Fe(110) on CaCO3(10−14) (calcite structure) by r2SCAN+rVV10 -> metal–substrate distance 2.21 angstrom